Calculated properties

## 8H-silicon carbide, Ca_i center
the study of a defect in DD-RSH-CAM (with r2SCAN's lattice and size correction) results
deepest defect level from the nearest band edge (DD-RSH-CAM): 0.07 eV